First-principles data

Q: What does r²SCAN+rVV10 give for orthorhombic Cs4Bi2O5 in Cmcm?
A: The magnetic moment is 0.00 μB per formula unit.